DFT results

r2SCAN run on Hg3O in C2/c, temperature: 600, doping: 20 finished: complexity factor (n-type, 10²⁰ carriers/cm³, 600 K) = 2.9, peak σS² along the most favorable axis relative to σS² along the least favorable axis at equal n-type doping (600 K) = 2.6, Fermi surface complexity factor at 600 K for a hole concentration of 10²⁰ cm⁻³ = 2.2, peak σS² along the most favourable axis relative to σS² along the least favourable axis at equal p-type doping (600 K) = 3.2